{"formula": "tetragonal BaPtGeSi2", "sg": "No. 107", "xc": "DFT-r2SCAN", "shear modulus μ [GPa]": 53.0, "Young's modulus [GPa]": 132, "Poisson ratio (ν)": 0.25, "theoretical density [g/cm^3]": 7.49, "B [GPa]": 87.7, "universal elastic anisotropy index": 0.05}